Calculated properties

Crystal	Symmetry	Case	Method	Remark	Result
DyWB4	Pbam	-	r2SCAN meta-GGA	-	average atomic basin volume of dysprosium from Bader analysis 13.7 Å3; average atomic basin volume of tungsten from Bader analysis 13.7 Å3; average atomic basin volume of boron from Bader analysis 9.0 Å3
Cu<sub>4</sub>Sc<sub>3</sub>Ge<sub>2</sub>Si<sub>2</sub>	Immm, orthorhombic	-	r2SCAN meta-GGA	-	ħω_max 49 meV
Zn<sub>5</sub>Cu<sub>6</sub>Fe	Cmmm, orthorhombic	-	r2SCAN meta-GGA	-	⟨q<sub>Bader</sub>⟩(Fe) 0.37 e; ⟨q<sub>Bader</sub>⟩(Cu) -0.20 e; ⟨q<sub>Bader</sub>⟩(Zn) 0.17 e
Zn<sub>6</sub>FeIr	Pmm2, orthorhombic	-	HISS	not the ground state	density of states within about 0.2 eV of the Fermi energy 0.235 states/eV per atom; spin polarization P close to the Fermi level -9.62 %; maximum spin magnetic moment on a single atom 2.926 Bohr magnetons
Rb2Pd3Se4	Fddd	-	HSE06 hybrid DFT	-	calculated bandgap 1.7 eV
double perovskite NbLa<sub>2</sub>LiO<sub>6</sub>	-	-1% biaxial strain in the (001) plane	r2SCAN meta-GGA	-	min. optical phonon freq. at Γ (imag. as negative) 74.10 cm⁻¹; mean electronic dielectric constant ε<sub>∞</sub> 4.612; directionally averaged long-wavelength refractive index 2.148
SrZnB2O5	C2	-	r2SCAN meta-GGA	-	lattice parameter a 6.213 Å; lattice constant b 9.063 Å; c-axis lattice parameter 3.816 Å; D<sub>calc</sub> 3.975 g/cc; mean distance to the closest neighbouring atom 1.563 Å; lattice parameter β (conventional cell) 98.06 deg
Mo<sub>2</sub>WTa	Cmmm, orthorhombic	-	PET-OMat-S (machine-learned potential)	-	min. optical phonon freq. at Γ (imag. as negative) 85.26 cm⁻¹
Ti4Mn2Ge5	Ibam	double counting: fixed, bands: pbesol, kelvin: 600	PBEsol+DMFT at 600 K with a fixed double counting, paramagnetic	-	gap in the paramagnetic DMFT spectral function 0.0 eV; long-lived local magnetic moment (DMFT) 2.09 Bohr magnetons; instantaneous local moment from dynamical mean-field theory 2.73 Bohr magnetons
ordered W<sub>0.5</sub>Mo<sub>0.5</sub>Ru<sub>2</sub>Rh	Amm2, orthorhombic	-	PET-OMAD-S (machine-learned potential)	-	min. optical phonon freq. at Γ (imag. as negative) 104.6 cm⁻¹
4H-silicon carbide	-	point defect Sr<sub>Si</sub>, site 2a at 0 0 0	HSE06 hybrid DFT	-	(-/2-) thermodynamic transition level above the valence band edge 1.81 eV; (-/2-) thermodynamic transition level below the conduction band edge 1.34 eV
cubic ZIS	Fd-3m, cubic	at 600 K	r2SCAN meta-GGA	-	median mean free path Λ of thermal energy carriers 61 nm; κ-weighted median phonon speed 2.8 km/s; thermal-conductivity-weighted median phonon lifetime 23 ps